Calculated properties

With r2SCAN meta-GGA, we obtain for CaZnSnN2 (Pnma, No. 62) a volume of 15.0 Å³/atom.
Calculations on La4SnBiO (Cmcm) with r2SCAN+rVV10 yield an energy of formation of -1.58 eV/atom.
With DFT-LDA, we obtain for AlSe (R-3m, No. 166) (remark: without LO-TO splitting) a top optical phonon of 463 cm-1.
Calculations on PdSnS3 (C2/m, No. 12) with r2SCAN+rVV10 and r2SCAN yield a mean longitudinal polar phonon of 29 meV.
Calculations on non-crystalline 60ZnO-20GeO2-20WO3 (mol%) with r2SCAN+rVV10 (remark: a learned potential made the glass) yield a harmonic heat capacity (500 K) of 0.495 J/(g K) and a harmonic heat capacity (600 K) of 0.512 J/(g K).
With r2SCAN meta-GGA, we obtain for NaCu3Te2 (R-3m, No. 166) a mean longitudinal polar phonon of 14 meV.
With r2SCAN meta-GGA, we obtain for the indium arsenide–a-MgO interface (remark: a learned potential made the glass; this method failed its lab check) an insulator density of 2.906 g/cm³ and an insulator's optical permittivity of 2.899.
With r2SCAN+rVV10, we obtain for LiAlP2Se6 (C2, No. 5) a hole mass (along b) of 0.77 m_e, a hole mass (at 5° from the normal to the bc plane) of 1.3 m_e and a hole mass (at 5° from c) of 3.8 m_e.
Calculations on Li2UN2 (P-3m1) with r2SCAN meta-GGA yield a sizes of spin moments (with spin-orbit coupling, U) of 1.48 μB.
With r2SCAN meta-GGA, we obtain for SrLa2O4 (Fd-3m) a vibrational free energy (50 K) of 44 meV/atom, a vibrational free energy (100 K) of 42 meV/atom, a vibrational free energy (200 K) of 27 meV/atom, a vibrational free energy (298 K) of 4 meV/atom, a vibrational free energy (600 K) of -108 meV/atom and a vibrational free energy (1000 K) of -315 meV/atom.
Calculations on FePd2Se2 (Ibam, No. 72) (-2.4% uniaxial strain along [010]) with PBEsol+DMFT yield a largest lasting moment of a d shell in the paramagnet of 0.550 μB, a largest instantaneous moment of a d shell of 1.873 μB and a mass enhancement of the quasiparticles of 1.573.
With r2SCAN meta-GGA, we obtain for Y3Rh2PtZn3 (P-62m, No. 189) a computed band gap with spin-orbit coupling of 0.00 eV.